Simulation summary

We ran PET-MAD-S 1.6 (machine-learned potential) on orthorhombic Fr₂K₆Te₃Se [Fmm2] and found that its wavenumber of the lowest-lying optical phonon at the Brillouin zone centre (negative if imaginary) is 31.00 cm^-1. We ran PBEsol on KCaBN2 [I-4m2] and found that its wavenumber of the lowest-lying optical phonon at the Brillouin zone centre (negative if imaginary) is 97.15 cm^-1, its direction-averaged optical dielectric constant is 3.062 and its direction-averaged n(0) is 1.750. When Ba2HgAuAs2 [P-6m2] is calculated with r2SCAN, the wavenumber of the lowest-lying optical phonon at the Brillouin zone centre (negative if imaginary) is -48.92 cm^-1. When tetragonal Cu₄P [I4/m] (cell parameters taken from Cu₄As) is calculated with MACE-MPA-0 (machine-learned potential), the wavenumber of the lowest-lying optical phonon at the Brillouin zone centre (negative if imaginary) is 45.69 cm^-1. We ran HSE03 on CoNi5 [P4/mmm] (remark: doubtful: this method may have relaxed the cell to another structure than the given one) and found that its wavenumber of the lowest-lying optical phonon at the Brillouin zone centre (negative if imaginary) is 117.5 cm^-1. When rhombohedral Ti₄WV₃C₄ [R3m] is calculated with PET-OMAD-S (machine-learned potential), the wavenumber of the lowest-lying optical phonon at the Brillouin zone centre (negative if imaginary) is 158.2 cm^-1. When rhombohedral CsSbBr₆ [R3̄] is calculated with PBEsol, the wavenumber of the lowest-lying optical phonon at the Brillouin zone centre (negative if imaginary) is 28.84 cm^-1. We ran HSE06+D3(BJ) on Ga2SeS [P3m1] (+1.5% uniaxial strain along [1-100], other dimensions held) and found that its wavenumber of the lowest-lying optical phonon at the Brillouin zone centre (negative if imaginary) is 23.20 cm^-1. When tetragonal SrMg₂Cd₂ [I4/mmm] is calculated with r2SCAN, the wavenumber of the lowest-lying optical phonon at the Brillouin zone centre (negative if imaginary) is 72.00 cm^-1. When 2H-WSe₂ ((0001) plane strained biaxially by +1.5%) is calculated with r²SCAN+D3(BJ), the wavenumber of the lowest-lying optical phonon at the Brillouin zone centre (negative if imaginary) is 22.10 cm^-1. We ran PBEsol on InGa3P4 [P-43m] (on the lattice of InGa3As4) and found that its wavenumber of the lowest-lying optical phonon at the Brillouin zone centre (negative if imaginary) is 85.89 cm^-1. When tetragonal TaPd [P4/nmm] (-1.6% [100] uniaxial strain) is calculated with PBEsol, the wavenumber of the lowest-lying optical phonon at the Brillouin zone centre (negative if imaginary) is 132.7 cm^-1. We ran PBEsol on tetragonal Mg₃Sc₄Al [P4/mmm] and found that its wavenumber of the lowest-lying optical phonon at the Brillouin zone centre (negative if imaginary) is 96.42 cm^-1, its ρph(300 K) in the ab plane is 44.53 micro-ohm cm, its phonon-limited resistivity along the c axis at 300 K is 64.76 micro-ohm cm, its λe-ph is 0.321 and its 300 K electron mean free path is 3.716 nm. When TiS2 [R3m] is calculated with GFN1-xTB (tight binding) (remark: doubtful: it relaxed to a cell whose proportions differ from the given one's by over 8%), the wavenumber of the lowest-lying optical phonon at the Brillouin zone centre (negative if imaginary) is 145.9 cm^-1. When In3Al4Sb7 [R3m] is calculated with PET-OMat-S (machine-learned potential), the wavenumber of the lowest-lying optical phonon at the Brillouin zone centre (negative if imaginary) is 22.64 cm^-1. When triclinic CaInGaTe₂S₂ [P1] is calculated with r2SCAN, the wavenumber of the lowest-lying optical phonon at the Brillouin zone centre (negative if imaginary) is 60.31 cm^-1, the direction-averaged optical dielectric constant is 6.098 and the direction-averaged n(0) is 2.469. We ran PBEsol on orthorhombic V₃C [Pnma] and found that its wavenumber of the lowest-lying optical phonon at the Brillouin zone centre (negative if imaginary) is 145.2 cm^-1. We ran PBEsol on monoclinic IrPtGe₂ [P2₁/m] and found that its wavenumber of the lowest-lying optical phonon at the Brillouin zone centre (negative if imaginary) is 68.73 cm^-1. When CaGeSe2 [Pm] is calculated with MACE-MPA-0 (machine-learned potential), the wavenumber of the lowest-lying optical phonon at the Brillouin zone centre (negative if imaginary) is 59.45 cm^-1. We ran SevenNet-0 (machine-learned potential) on Zr4TiVN6 [P3m1] and found that its wavenumber of the lowest-lying optical phonon at the Brillouin zone centre (negative if imaginary) is 73.51 cm^-1. When TiCrNiAl [F-43m] (+2.4% uniaxial strain along [001]) is calculated with PBEsol, the wavenumber of the lowest-lying optical phonon at the Brillouin zone centre (negative if imaginary) is 210.7 cm^-1. When Al3P2As [I-4m2] (at 2 GPa) is calculated with r2SCAN (remark: doubtful: differences from other cells or methods may come from unequal k-meshes, smearings or other settings), the wavenumber of the lowest-lying optical phonon at the Brillouin zone centre (negative if imaginary) is 112.6 cm^-1. When cubic HgCd₃Se₄ [P4̄3m] (cell parameters taken from HgZn₃Se₄) is calculated with PET-OMat-S (machine-learned potential), the wavenumber of the lowest-lying optical phonon at the Brillouin zone centre (negative if imaginary) is -35.06 cm^-1. When tetragonal LaCa₄Mg [P4/mmm] is calculated with HSE06, the wavenumber of the lowest-lying optical phonon at the Brillouin zone centre (negative if imaginary) is 48.25 cm^-1.